At the revPBE level, Cd4ZnO5 (cadmium zinc oxide) [I4/m, #87] shows a conventional cell volume of 265.0 Å³ and a number of formula units Z of 2.

According to r2SCAN, Y6MoO12 (yttrium molybdenum oxide) [R-3, #148] has a conventional cell volume (hexagonal axes) of 767.8 Å³ and a number of formula units Z of 3.

At the r2SCAN level, Zr3O (zirconium oxide) [C2/m, #12] shows a conventional cell volume of 286.6 Å³ and a number of atoms in the cell of 16.

At the PET-OMat-S (machine-learned potential) level, In3GaN4 (indium gallium nitride) [P3m1, #156] shows a conventional cell volume of 240.3 Å³, a number of formula units Z of 2 and a volume per atom of 15.02 Å³.

At the r2SCAN level, NaAg2PS4 [I-42m] shows a conventional cell volume (16 atoms) of 360.6 Å³.

According to r2SCAN, the Sc-Ga compound ScGa2 [Imma, #74] has a conventional cell volume of 212.4 Å³ and a number of formula units Z of 4.

At the r2SCAN level, BaY2TiO6 [R3] shows a conventional cell volume (hexagonal axes, 60 atoms) of 823.2 Å³.

According to SCAN, Be3HgS4 (beryllium mercury sulfide) [P-43m, #215] has a conventional cell volume of 135.0 Å³ and a number of formula units Z of 1.

According to SOGGA, AgBiSe (silver bismuth selenide) [Pnma, #62] has a conventional cell volume of 346.7 Å³ and a number of atoms in the cell of 12.

At the EAM (force field) level, the Fe-Pt-Ni compound Fe2PtNi4 [Imm2, #44] shows a conventional cell volume of 160.2 Å³ and a number of atoms in the cell of 14.

According to SevenNet-l3i5 (machine-learned potential), Cs2LiScCl6 (cesium lithium scandium chloride) [Fm-3m, #225] has a conventional cell volume of 1127 Å³, a number of formula units Z of 4 and a volume per atom of 28.17 Å³.

According to PBEsol, ordered HgSe0.25Te0.75 [Pmm2, #25] has a conventional cell volume of 265.2 Å³ and a number of atoms in the cell of 8.

At the WC level, MgZr3N (magnesium zirconium nitride) [Pm-3m, #221] shows a conventional cell volume of 90.98 Å³ and a number of formula units Z of 1.

According to r2SCAN+U, Al2VSi2O8 [P-3, #147] has a conventional cell volume of 152.8 Å³, a number of atoms in the cell of 13 and a volume per atom of 11.75 Å³.

At the r2SCAN level, BeTe (beryllium telluride) [R3m, #160] shows a conventional cell volume (hexagonal axes, Z = 9) of 407.3 Å³ and a volume per atom of 22.63 Å³.

According to r2SCAN, CsRhS2 (cesium rhodium sulfide) [R-3m, #166] has a conventional cell volume (hexagonal axes, 12 atoms) of 269.4 Å³.

According to PBE, CdSeO4 [Cmcm, #63] has a conventional cell volume of 363.3 Å³ and a number of formula units Z of 4.

According to PBE+D3(BJ), InTe [R3m] has a conventional cell volume (hexagonal axes, Z = 6) of 422.0 Å³.

According to r2SCAN, the Ni-Au-In compound NiAu2In4 [R-3m, #166] has a conventional cell volume (hexagonal axes, 21 atoms) of 449.6 Å³ and a volume per atom of 21.41 Å³.

According to PET-OMAD-S (machine-learned potential), the Ti-Ta-Al compound TiTa2Al9 [C2/m, #12] has a conventional cell volume (24 atoms) of 373.7 Å³.

According to r2SCAN, LaGaC (lanthanum gallium carbide) [C2/m, #12] has a conventional cell volume (Z = 4) of 245.6 Å³.

At the r2SCAN level, MnRu5Ga4 [P4/mmm] shows a conventional cell volume (10 atoms) of 134.3 Å³ and a volume per atom of 13.43 Å³.

At the r2SCAN level, InGa2AlSb4 [Cm] shows a conventional cell volume of 489.3 Å³ and a number of atoms in the cell of 16.

At the HISS level, the Ni-Au-Ag compound Ni2AuAg3 [P4/mmm, #123] (remark: doubtful) shows a conventional cell volume (6 atoms) of 96.35 Å³.